Simulation summary

Formula  Method  Remark  Work of separation [J/m^2]
Cmcm VB(111) on Fm-3m CaF2(111)  r2SCAN+rVV10  this method failed a lab check: work of separation  0.860